Simulation summary

Compound; Space group; Case; Theory; Remark; Result
GaY8Te4S3; R-3m; -; r2SCAN+rVV10; -; "shear modulus 46.5 GPa; Young's modulus 116 GPa; Poisson ratio 0.24; density 5.65 g/cm³; hydrostatic bulk modulus 75.1 GPa; universal anisotropy index 1.0"
Cu2SrSiTe4; I222; -; PBEsol; "doubtful: it relaxed to a cell whose proportions differ from the given one's by over 8%; without LO-TO splitting"; highest zone-center phonon 342 cm-1
Zn2Ga3Al2 intermetallic; Immm; -; r2SCAN; -; "field gradient Vzz (Zn) -3.26 ×10²¹ V/m²; field gradient's asymmetry (Zn) 0.11; quadrupole coupling size (Zn) 9.63 MHz; highest NQR line (Zn) 2.88 MHz; field gradient Vzz (Al) 0.40 ×10²¹ V/m²; field gradient's asymmetry (Al) 0.32"
BaTe4O9; C2/c; O vacancy, site 8f at 0.01 0.5 0.06; r2SCAN with HSE06 band edges; further charges may be stable; "transition level above valence band (+2/0) 1.92 eV; transition level below conduction band (+2/0) 2.38 eV"
Hf2VIn; P4/mmm; -; HSE06; -; lowest optical phonon at the zone centre (negative if imaginary) 90.20 cm⁻¹
Fe2Al intermetallic; Cmcm; -; r2SCAN; -; "field gradient Vzz (Al) 0.37 ×10²¹ V/m²; field gradient's asymmetry (Al) 0.67; quadrupole coupling size (Al) 1.32 MHz; highest NQR line (Al) 0.368 MHz"
YNi4Al intermetallic; Cmmm; -; PBEsol+DMFT; -; calculated band gap 0.0 eV
CaRu3O12 (calcium ruthenium oxide); R3c; -; r2SCAN; -; "magnetisation 0.078 T; spin polarisation at Fermi level 100 %"
Ca2PdGe3 (calcium palladium germanide); P6/mmm; (10-10) facet, top layer half a layer of Ca, then 2 Ge; r2SCAN; -; surface energy 1.2 J/m2
RbCdBiF6 (rubidium cadmium bismuth fluoride); P312; at the lattice parameters of RbHgBiF6; HSE06+BSE; -; "binding energy of the lowest direct exciton 1.930 eV; energy of the lowest bright exciton 4.095 eV; refractive index at 589 nm with excitons 1.683"
ZrGe2O6; P-31m; -; r2SCAN; -; "density 5.87 g/cm³; energy above competing phases 35 meV/atom; cohesive energy 5.83 eV/atom"
Zr2CoCu intermetallic; Amm2; -; r2SCAN; -; "Neel temperature 177 K; mean field temperature 303 K; Curie Weiss temperature 169 K; magnon bandwidth 198 meV; fastest magnon speed 41 km/s"